First-principles data

Compound  Symmetry  Method  Result
Mg4Au2In  R-3m  r2SCAN-L  cell volume (hexagonal axes) 427.6 Å³; number of formula units Z 3
Nb2CrMn  Fm-3m  HISS  volume of the unit cell (Z = 4) 228.8 Å³
cubic elpasolite Cs2NaFeF6  -  PBE  conventional cell volume (40 atoms) 702.0 Å³
Ba2ScTaO6  P4/mmm  PET-OMat-S (machine-learned potential)  unit-cell volume 144.1 Å³; number of atoms in the cell 10